DFT results

Within PET-MAD, anharmonic (SCPH), on a structure that the potential relaxed and DFT didn't, tetragonal Hg2CuAsI2 [I-42d] (temperature: 600) is found to have a vibrational free energy at 600 K by SCPH in a learned potential of -273.6 meV per atom, a vibrational entropy at 600 K by SCPH in a learned potential of 413.4 J/(mol K) and an anharmonicity σ, without zero-point motion, at 600 K by SCPH in a learned potential of 0.48.